DFT results

Within HSE06, LiCu2PSe4 (space group I-42m) is found to have a calculated minimum direct energy gap of 1.92 eV and a calculated electronic band gap Eg with SOC included of 1.85 eV.
FeLaCaO₄ (space group I4mm, No. 107) was studied in r2SCAN+U, where its shear modulus G equals 72.5 GPa, its E-modulus equals 188 GPa, its negative ratio of transverse to axial strain equals 0.30, its mass density equals 5.43 g cm⁻³, its bulk modulus (K) equals 156 GPa and its universal elastic anisotropy index equals 0.21.
Within HSE06, HfTiCu (space group P4/nmm) is found to have a lowest zone-centre optic mode frequency (negative when imaginary) of 76.28 1/cm.
cubic ThN(111)/hexagonal AuSn(10-11), lattice match 3 was studied in r2SCAN+rVV10, where its work of interfacial separation equals 2.71 J m-2, its shortest film–substrate distance equals 3.03 Å and its work function difference (ThN minus AuSn) equals -0.679 eV.
Holes in Sr2CaS3 (space group P-3m1) was studied in r2SCAN + spin-orbit coupling, where its thermoelectric power (TEP) at room temperature with doping of 1e+18 per cubic centimetre equals 534 μV K⁻¹, its thermoelectric power (TEP) at room temperature with doping of 1e+19 per cubic centimetre equals 339 μV K⁻¹, its thermoelectric power (TEP) at room temperature with doping of 1e+20 per cubic centimetre equals 166 μV K⁻¹ and its thermoelectric power (TEP) at room temperature with doping of 1e+21 per cubic centimetre equals 57 μV K⁻¹.
Within r2SCAN+rVV10, ThI₂Br₂ (space group C2/m, No. 12) is found to have a hole effective mass at 16° from the a axis of 0.89 m_e, a mh* (∥ b) of 1.1 m_e and a hole eff. mass (16° from ab-plane normal) of 7.6 m_e.
C₁₂H₁₃NO₅ (space group P-1, No. 2) was studied in r2SCAN+rVV10 shifted to the HSE06 gap, where its threshold energy for direct absorption of 1 per micrometer equals 3.72 eV, its calculated offset of the absorption onset above the band gap equals 0.14 eV, its threshold energy for direct absorption of 10 per micrometer equals 3.72 eV, its linear absorption coefficient (direct transitions, 589 nm) equals 0.00 per μm and its photovoltaic efficiency limit of a 0.5 μm film from direct optical transitions equals 0.5 %.
Within r2SCAN, Sr7H12Br2 (space group P-6) is found to have a me* of 3.10 m_e.
Within r2SCAN, ZnNdPO (space group R-3m, No. 166) is found to have a closest Nd–O contact distance of 2.37 Å and a closest Zn–P contact distance of 2.40 Å.
InPt₂Y (space group P6₃/mmc, No. 194) was studied in r2SCAN, where its bulk modulus B equals 135 GPa.
A neutral Al-on-Mg antisite defect in AlCuPdY₃Mg₃ (space group P3, No. 143) (27 atoms per supercell) was studied in PBEsol, where its electronic density of states near the Fermi level (within about 0.4 eV) equals 0.702 states/eV per atom.
Within r2SCAN, Zr₂Ag₃F₁₄ (space group P-1, No. 2) is found to have a formation enthalpy of -2.73 eV per atom.
Within LDA, CdCrHf₂ (space group P4/mmm, No. 123) is found to have an electronic density of states near the Fermi level (within about 0.4 eV) of 1.020 states/eV per atom.
Y₄AsPTe₂ (space group P2/m, No. 10) was studied in r2SCAN+rVV10, where its ratio of absorption cross-section to particle volume for a small sphere suspended in water at wavelengths of 400 to 700 nm equals 11 μm²/μm³ and its ratio of absorption cross-section to particle volume for a small sphere suspended in water at wavelengths of 700 to 1350 nm equals 15 μm²/μm³.
Within r2SCAN, MgNi2Sn (space group Fm-3m) is found to have a room-temperature resistivity of 8.5 μΩ-cm.
Ti3Zn2Al2 (space group Cmmm) was studied in r2SCAN, where its second-order elastic constant C11 equals 219 GPa, its second-order elastic constant C12 equals 70.8 GPa, its second-order elastic constant C13 equals 77.5 GPa, its second-order elastic constant C22 equals 228 GPa, its second-order elastic constant C23 equals 58.7 GPa and its second-order elastic constant C33 equals 206 GPa.
Sc5Bi4 (space group I4/m) was studied in r2SCAN+rVV10, where its total ms (with SOC) equals 0.59 μB per formula unit.
MnAgCl₅ (space group Cc, No. 9) was studied in r2SCAN+U+rVV10, where its average Ag spin magnetic moment within the atomic sphere equals 0.40 Bohr magnetons and its average Mn spin magnetic moment within the atomic sphere equals 3.70 Bohr magnetons.
Within PBEsol, Ta₄Nb (space group I4/mmm, No. 139) is found to have a lowest zone-centre optic mode frequency (negative when imaginary) of 70.78 1/cm, a 300 K lattice-scattering resistivity in the basal plane of 14.70 μΩ-cm, a phonon contribution to the c-axis resistivity at room temperature of 17.18 μΩ-cm, an electron-phonon coupling constant λ of 0.983 and an electronic mean free path at room temperature of 3.187 nm.
Within r2SCAN+D3(BJ), MoReS₃Te (space group P3m1, No. 156) (P = 6 GPa) is found to have a volume of 17.6 Å3/atom.
YSc₂B₂N₅ (space group R3m, No. 160) (P = 1.5 GPa) was studied in r2SCAN, where its volume equals 10.8 Å3/atom.
CuBF₅ (space group P4/n, No. 85) was studied in r2SCAN, where its volume equals 10.8 Å3/atom.
double perovskite IrFeSr₂O₆ (space group C2/m, No. 12) was studied in r2SCAN+U (remark: has imaginary modes; without LO-TO splitting), where its top zone-centre optical mode equals 765 1/cm.
Al₃Ga₂O₈(100) surface (space group C2/m, No. 12) (film thickness 13.5 Å) was studied in HSEsol, where its WF equals 7.73 eV.